DFT results

When BaAg4Ge [#63] is calculated with r2SCAN, the occupation n_4p per Ge atom is 3.7 and the band center ε_4p − EF of occupied Ge states is -2.29 eV.
We ran r2SCAN on Ra3Bi2O6 [#139] and found that its E_hull is 0.0 meV per atom, its cohesive energy of the solid is 4.47 eV/atom, its density is 8.87 g/cm^3 and its SOC-corrected formation energy is -2.032 eV/atom.
We ran HSE06 on MgZn3O4 [#8] and found that its lattice thermal conductivity along the most conductive direction at 300 K from the Boltzmann transport equation with HSE06 is 36.49 W/m·K.
When sulvanite Cu3NbTe4 is calculated with HSE06, the ion-clamped dielectric constant is 8.42, the refractive index n is 2.90, the birefringence is 0.000, the normal-incidence reflectivity from ε∞ is 0.238 and the αe is 35.0 Å³ per formula unit.
When Ba2Pd3Au [#166] is calculated with r2SCAN, the EFG Vzz (Ba) is 1.25 ×10²¹ V/m², the EFG asymmetry parameter η at the Ba site is 0.00, the magnitude of the Ba quadrupole coupling constant is 7.14 MHz, the position of the highest-frequency peak in the barium NQR spectrum is 3.57 MHz, the EFG Vzz (Pd) is -12.3 ×10²¹ V/m² and the EFG asymmetry parameter η at the Pd site is 0.14.
We ran HSE06 on CaLaFeSbO6 [#1] and found that its calculated energy gap is 2.71 eV.
We ran r2SCAN on NbAu3 [#123] and found that its volume per atom is 17.5 Å3/atom.
We ran r2SCAN on Tl3B3S10 [#2] and found that its stiffness coefficient c44 is 20.3 GPa, its stiffness coefficient c55 is 12.5 GPa, its stiffness coefficient c66 is 9.9 GPa, its stiffness coefficient c14 is -0.6 GPa, its stiffness coefficient c15 is -4.4 GPa and its stiffness coefficient c16 is 5.5 GPa.
When Ce2PaUN4 [P2/m] is calculated with r2SCAN, the absolute local spin moment on Ce including SOC is 0.59 μ_B and the absolute local spin moment on U including SOC is 1.10 μ_B.
We ran r2SCAN on Sc3Rh4P4 [#71] and found that its unscreened Drude plasma frequency ħω_p is 3.08 eV, its minimum principal-axis bare plasma energy ħω_p,min is 1.96 eV, its lowest plasmon excitation energy is 19.65 eV, its αs (opaque sample) is 51 %, its daylight transmission at 10 nm thickness is 22 % and its width of the hyperbolic region is 0.00 eV.
When Ni6O7 [#2] is calculated with r2SCAN+U, the E_hull is 56 meV per atom and the density is 6.22 g/cm^3.
We ran DD-RSH-CAM on a sulfur-for-bromine substitution (S_Br) in WOBr4 [#79] (remark: further charges may be stable) and found that its (+1/+3) defect level above the top of the valence band is 0.53 eV, its (+1/+3) defect level below the bottom of the conduction band is 1.74 eV, its (-1/+1) defect level above the top of the valence band is 1.58 eV and its (-1/+1) defect level below the bottom of the conduction band is 0.69 eV.
We ran r2SCAN on FrIn(SO4)2 [#12] and found that its E_hull is 0.0 meV per atom, its density is 4.39 g/cm^3 and its SOC-corrected formation energy is -1.754 eV/atom.
When NaCuHgSiS4 [I-4] is calculated with HSE06, the density is 4.234 g/cm^3, the mean nearest-neighbour distance is 2.285 angstrom, the a-axis lattice constant is 5.553 angstrom, the lattice parameter c is 11.28 angstrom and the ⟨dNN⟩ (Na site, 4-fold coordination) is 2.653 angstrom.
We ran PBEsol on TaMoN [P4/nmm] (remark: without LO-TO splitting) and found that its highest optical phonon frequency at Γ is 602 cm⁻¹.
When Ba2Zn3As2O2 [#139] is calculated with r2SCAN, the modulus of rigidity is 43.5 GPa, the elastic modulus (E) is 108 GPa, the Poisson ratio (ν) is 0.24, the density is 6.27 g/cm^3, the bulk modulus (K) is 66.5 GPa and the elastic anisotropy (universal index) is 0.32.
When Rb2PtS2(001) on CsHgF3(100) is calculated with r2SCAN+rVV10 with HSE06 band edges, the valence band step from CsHgF3 to Rb2PtS2 is 2.08 eV and the conduction band step from CsHgF3 to Rb2PtS2 is 2.16 eV.
When CuFeSb [#129] is calculated with PBEsol (remark: without LO-TO splitting), the highest optical phonon frequency at Γ is 253 cm⁻¹.
We ran r2SCAN+rVV10 on AgAuSnSe4 [#74] and found that its plasma frequency is 2.32 eV, its rms band velocity at the Fermi level is 4.46 ×10⁵ m/s, its ρλ is 42.1 ×10⁻¹⁶ Ω m², its minimum plasma frequency is 2.00 eV, its largest principal plasma frequency is 2.71 eV and its ρ0λ along the best axis is 31.1 ×10⁻¹⁶ Ω m².
We ran r2SCAN on Hf3Zr3MnSn2 [#189] and found that its EFG Vzz (Sn) is 13.8 ×10²¹ V/m² and its EFG asymmetry parameter η at the Sn site is 0.02.
When Sc4NiRu3 [#123] is calculated with r2SCAN, the modulus of rigidity is 63.9 GPa, the elastic modulus (E) is 167 GPa, the Poisson ratio (ν) is 0.30, the density is 6.98 g/cm^3, the bulk modulus (K) is 142 GPa and the elastic anisotropy (universal index) is 0.27.
We ran r2SCAN on BiAl(AsO3)(BO3) [#4] and found that its formation energy from the elements is -2.11 eV/atom.
When La2Pd3AgSi4 [#115] is calculated with r2SCAN, the occupation n_4d per Ag atom is 9.7, the band center ε_4d − EF of occupied Ag states is -5.47 eV, the occupation n_3p per Si atom is 2.9 and the band center ε_3p − EF of occupied Si states is -3.13 eV.
When Co6PdPt [#187] is calculated with r2SCAN, the magnetic moment is 1.50 μ_B/atom.
When KZnAs [#194] is calculated with r2SCAN+rVV10, the modulus of rigidity is 28 GPa and the elastic modulus (E) is 67 GPa.
When NaAgGa2Cl8 [#147] is calculated with r2SCAN+rVV10, the me* (DOS) is 0.44 m_e, the conduction band effective density of states Nc at 300 K is 7.3e+18 per cm³, the energy separation to the next conduction band is 1.05 eV, the hole effective mass is 6.4 m_e, the valence-band density-of-states effective mass is 11 m_e and the valence band effective density of states Nv at 300 K is 8.9e+20 per cm³.
When Ag2S5 [#5] is calculated with r2SCAN+rVV10, the bulk modulus K is 42 GPa.
We ran r2SCAN on Ag2Au9Zn [P4/mmm] and found that its mean Ag Bader volume is 15.2 Å³, its mean Au Bader volume is 18.2 Å³ and its mean Zn Bader volume is 11.5 Å³.
We ran r2SCAN on Na2HoMoO4(PO4) [Ibca] and found that its occupation n_2p per O atom is 4.9 and its centroid of the occupied O 2p PDOS (E_VBM = 0) is -1.86 eV.
We ran r2SCAN+rVV10 on Hg3SiTe2F6 [#12] and found that its mean Hg Bader volume is 25.7 Å³, its mean Si Bader volume is 2.4 Å³, its mean Te Bader volume is 30.9 Å³ and its mean F Bader volume is 14.3 Å³.
We ran r2SCAN on Zr6MoZn5 [#65] and found that its occupation n_4d per Zr atom is 3.4, its band center ε_4d − EF of occupied Zr states is -1.62 eV, its occupation n_4d per Mo atom is 5.5, its band center ε_4d − EF of occupied Mo states is -1.48 eV, its occupation n_3d per Zn atom is 9.9 and its band center ε_3d − EF of occupied Zn states is -7.13 eV.
When LiMnO(PO4) [P-1] is calculated with r2SCAN+U, the magnetic moment is 0.00 μ_B/atom.